Calculated properties

Crystal, Symmetry, Functional, Unscreened free-electron (Drude) plasma energy [eV], Lowest volume plasmon energy E_p [eV], α_s (opaque sample) [%], T_vis of a 10 nm film [%], Hyperbolic window width [eV], avg. Im ε_inter for λ from 800 to 2500 nm
Y2P, Pnma, r²SCAN, 2.25, 15.20, 55, 42, 0.00, 23